formula & symmetry & theory & result \\
\hline
AcSi₂ & P4₂/mmc & r2SCAN+rVV10 & conventional cell volume (12 atoms) 284.3 Å³; volume per atom 23.69 Å³ \\
Cd₅S₆Zn & C2/m & GGA-PBE & unit cell volume (24 atoms) 493.0 Å³ \\